* IrSrSiO$_{6}$ in P312, No. 149: DFT (r2SCAN) hole mass (in the ab plane) 11 m_e, hole mass (along c) 31 m_e
* IrSrNaH$_{6}$ in P3m1, No. 156: r²SCAN+rVV10 formation energy -0.6 eV/atom
* RuY$_{4}$Se$_{2}$ in Cmcm, No. 63: r²SCAN+rVV10 reflectance (450 nm) 35 %, reflectance (550 nm) 40 %, reflectance (633 nm) 41 %, reflectance (650 nm) 41 %
* LaCu2SnSb in P4/nmm: DFT (r2SCAN) colour CIELAB (L*) 78, colour CIELAB (a*) -1, colour CIELAB (b*) 1, colour CIELAB (C*) 2
* CaSnTeO6 in P312, (11-20) surface, 7.9 Å film: DFT (PBEsol) surface energy 1.4 J/m2
* MoCuO$_{4}$ in I4$_{1}$md, No. 109: r²SCAN+U largest atomic moment 0.74 μB, magnetisation 0.00 T, lead of parallel spins over the best other order -2.7 meV per magnetic atom
* hexagonal Ti(10$\bar{1}$1) on top of orthorhombic Ba$_{3}$P$_{4}$(110): r²SCAN+rVV10 shortest distance across 2.36 Å, interface dipole 1.43 eV
* SnCdS$_{2}$ in P4/mmm, No. 123: DFT (PBEsol) lowest optical phonon at the zone centre (negative if imaginary) 52.46 cm⁻¹
* Ge$_{0.28}$Si$_{0.11}$As$_{0.18}$Se$_{0.43}$ glass: r²SCAN+D3 (remark: a learned potential made the glass) formation energy -0.125 eV/atom
* MnCuRbTe$_{2}$ in I$\bar{4}$m2, No. 119, under uniaxial strain of -1.2% in the [001] direction: SCAN+rVV10 largest spin moment on one atom 4.284 μB, energy relative to the unstrained cell 0.402 meV/atom, uniaxial stress, positive in tension -0.360 GPa
* Sc2FeRu2Rh3B2 in Pbam, (010) surface: DFT (r2SCAN) surface energy 2.4 J/m2
* In2Ga5PAs6 in R3m: DFT (PBEsol) formation energy -0.3 eV/atom